Simulation summary

1. Al<sub>2</sub>SbAs (#115): HSEsol total magnetic moment 0.00 μB/formula unit
2. Ni<sub>5</sub>TaTe<sub>2</sub> (#139): r2SCAN+rVV10 total magnetic moment 0.00 μB/formula unit
3. Re<sub>2</sub>O<sub>4</sub>Cl<sub>5</sub> (#1): r2SCAN+rVV10 (remark: the magnetic order is undecided) total magnetic moment 1.00 μB/formula unit
4. Ga<sub>2</sub>CoRh<sub>4</sub>Mg (#123): DFT-HSE06 (remark: another spin order may be lower) total magnetic moment 3.18 μB/formula unit
5. LuNaO<sub>2</sub> (#166): DFT-r2SCAN total magnetic moment 0.00 μB/formula unit
6. Pb2HfRuO6 (Fm-3m): DFT-PBEsol (remark: another spin order may be lower) total magnetic moment 2.00 μB/formula unit
7. manganese tungstate (MnWO4) (P-1, triclinic): HISS (remark: not the ground state) total magnetic moment 5.00 μB/formula unit
8. Cs3Hg2Cl7 (Pmm2): DFT-HSE06 total magnetic moment 0.00 μB/formula unit
9. CoHf<sub>3</sub>Ge<sub>3</sub> (#12): DFT-r2SCAN total magnetic moment 0.00 μB/formula unit
10. CoRuAu2 (I-4m2): OFR2 (remark: another spin order may be lower) total magnetic moment 3.78 μB/formula unit
11. Sc2FeGe2 (C2/m): DFT-r2SCAN total magnetic moment 0.00 μB/formula unit
12. RuCa<sub>16</sub>Si<sub>7</sub>O<sub>32</sub> (#8): r2SCAN0 total magnetic moment 0.00 μB/formula unit
13. Co15SiB16 (Cm): DFT-r2SCAN total magnetic moment 0.00 μB/formula unit
14. W<sub>2</sub>FeNaO<sub>8</sub> (#13): r2SCAN+U total magnetic moment 0.00 μB/formula unit
15. Sn<sub>7</sub>PbSr<sub>8</sub>K<sub>8</sub>HBr<sub>2</sub>Cl<sub>36</sub>F (#1): DFT-r2SCAN total magnetic moment 0.00 μB/formula unit
16. YCu2As2 (P-3m1): DFT-r2SCAN total magnetic moment 0.00 μB/formula unit
17. ZnCN<sub>2</sub> (#91): DFT-r2SCAN total magnetic moment 0.00 μB/formula unit
18. CdY<sub>2</sub>Te<sub>4</sub> (#62): r2SCAN+rVV10 total magnetic moment 0.00 μB/formula unit
19. KAuO2 (Pmmm): DFT-r2SCAN total magnetic moment 0.00 μB/formula unit
20. Pt<sub>3</sub>Sc<sub>4</sub>Ba<sub>2</sub>Sb<sub>4</sub>S<sub>2</sub> (#115): DFT-r2SCAN total magnetic moment 0.00 μB/formula unit
21. RbSrRu3RhAs4 (Pmm2): DFT-r2SCAN total magnetic moment 0.00 μB/formula unit
22. TiSi<sub>4</sub>O<sub>10</sub> (#82): DFT-HSE06 total magnetic moment 0.00 μB/formula unit
23. RuULiO<sub>6</sub> (#163): DFT-r2SCAN total magnetic moment 0.00 μB/formula unit
24. double perovskite IrMgGd<sub>2</sub>O<sub>6</sub>: DFT-r2SCAN total magnetic moment 13.0 μB/formula unit